DFT results

According to DFT (r2SCAN), Y2TiTaSi2 (P-4m2) has a number of electrons in occupied 3p states per Si atom of 3.2 and a centre of gravity of the occupied Si 3p states with respect to the Fermi energy of -2.45 eV.
According to DFT (r2SCAN), CrAsTe (Pca21) has a number of electrons in occupied 5s states per Te atom of 1.8, a normalized first moment of the occupied Te 5s projected density of states about the VBM of -11.24 eV, a number of electrons in occupied 5p states per Te atom of 4.2 and a normalized first moment of the occupied Te 5p projected density of states about the VBM of -2.94 eV.
At the DFT (r2SCAN) level, CsHg(CO3)2 (C2/c) shows a number of electrons in occupied 2p states per O atom of 4.7 and a centre of gravity of the occupied O 2p states with respect to the Fermi energy of -3.39 eV.
At the r²SCAN+rVV10 level, Ag3SbTe3 (R-3) shows a number of electrons in occupied 4d states per Ag atom of 9.9, a normalized first moment of the occupied Ag 4d projected density of states about the VBM of -4.41 eV, a number of electrons in occupied 5s states per Sb atom of 1.9, a normalized first moment of the occupied Sb 5s projected density of states about the VBM of -8.96 eV, a number of electrons in occupied 5p states per Sb atom of 2.7 and a number of electrons in occupied 5s states per Te atom of 1.9.